DFT results

1. C14 LaOs₂: DFT-r2SCAN Fermi-level density of states normalized to its average on the fuller side 0.89, mean DOS on the fuller side of the Fermi level 1.07 per eV per atom